Simulation summary

At the DFT (r2SCAN) level, MnRb3H5 (I4/mcm, #140) shows a Mn-site V_zz of -1.70 ×10²¹ V/m², an asymmetry parameter η of the Mn EFG tensor of 0.00, a magnitude of the Mn quadrupole coupling constant of 13.6 MHz and a highest Mn NQR frequency of 4.08 MHz.